DFT results

Within r2SCAN with HSE06 band edges, the Zr vacancy in BaZrN₂ (#129) is found to have a N_unpaired (q = +2) of 0.00, a N_unpaired (q = +1) of 1, a N_unpaired (q = -3) of 1 and a N_unpaired (q = -4) of 0.00.
La substituting for Ba in BaAgSeF (#129) was studied in r2SCAN with HSE06 band edges (remark: further charges may be stable), where its N_unpaired (q = +1) equals 0.00 and its N_unpaired (q = 0) equals 1.
Within r2SCAN with HSE06 band edges, interstitial O in Au3ScO6 (P-1) (remark: further charges may be stable) is found to have a N_unpaired (q = 0) of 0.00 and a N_unpaired (q = -1) of 1.
N substituting for O in SrMoO₄ (#14) (Wyckoff 4e, x = 0.34, y = 0.6, z = 0.01) was studied in r2SCAN with HSE06 band edges (remark: further charges may be stable), where its N_unpaired (q = +3) equals 0.00, its N_unpaired (q = +2) equals 1, its N_unpaired (q = +1) equals 0.00, its N_unpaired (q = 0) equals 1 and its N_unpaired (q = -1) equals 0.00.
Interstitial B in NdB3O6 (C2/c) was studied in r2SCAN with HSE06 band edges (remark: further charges may be stable), where its N_unpaired (q = +3) equals 0.00, its N_unpaired (q = +1) equals 0.00, its N_unpaired (q = -1) equals 0.00, its N_unpaired (q = -2) equals 1 and its N_unpaired (q = -3) equals 0.00.
Within r2SCAN with HSE06 band edges, the Mn vacancy in AgMnO₄ (#14) is found to have a N_unpaired (q = 0) of 1.
Within r2SCAN with HSE06 band edges, Al on Mg's site in Ba2MgC6O6N6 (R-3) (remark: further charges may be stable) is found to have a N_unpaired (q = +1) of 0.00 and a N_unpaired (q = 0) of 1.
Mg substituting for Na in Na₂Ga₂GeO₆ (#12) was studied in r2SCAN with HSE06 band edges (remark: further charges may be stable), where its N_unpaired (q = +1) equals 0.00 and its N_unpaired (q = 0) equals 1.
N substituting for S in AgMg₂GaS₄ (#121) was studied in r2SCAN with HSE06 band edges (remark: further charges may be stable), where its N_unpaired (q = 0) equals 1 and its N_unpaired (q = -1) equals 0.00.
Within r2SCAN with HSE06 band edges, the Ba vacancy in Ba₂Ca(BO₃)₂ (#12) (remark: further charges may be stable) is found to have a N_unpaired (q = -1) of 1 and a N_unpaired (q = -2) of 0.00.
Within r2SCAN+rVV10 with HSE06 band edges, the Ge vacancy in beta-GeSe₂ (#14) (Wyckoff 4e, x = 0.17, y = 0.15, z = 0.28) (remark: further charges may be stable) is found to have a N_unpaired (q = +2) of 0.00, a N_unpaired (q = +1) of 1, a N_unpaired (q = 0) of 0.00 and a N_unpaired (q = -2) of 0.00.
Within r2SCAN with HSE06 band edges, interstitial Ba in BaAl₄O₇ (#62) (remark: further charges may be stable) is found to have a N_unpaired (q = +2) of 0.00 and a N_unpaired (q = +1) of 1.
Within r2SCAN with HSE06 band edges, Zr on Te's site in CaZr2TeO8 (Cmmm) (remark: further charges may be stable) is found to have a N_unpaired (q = -1) of 1 and a N_unpaired (q = -2) of 0.00.
Interstitial Cl in WO₂Cl₂ (#26) was studied in r2SCAN+rVV10 with HSE06 band edges (remark: further charges may be stable), where its N_unpaired (q = +1) equals 0.00, its N_unpaired (q = 0) equals 1 and its N_unpaired (q = -1) equals 0.00.
The Rb vacancy in RbTmO₂ (#166) was studied in r2SCAN with HSE06 band edges (remark: further charges may be stable), where its N_unpaired (q = 0) equals 1 and its N_unpaired (q = -1) equals 0.00.
Interstitial O in reidite (ZrSiO4) (I41/a) was studied in r2SCAN with HSE06 band edges, where its N_unpaired (q = +2) equals 0.00, its N_unpaired (q = +1) equals 1, its N_unpaired (q = 0) equals 0.00 and its N_unpaired (q = -2) equals 0.00.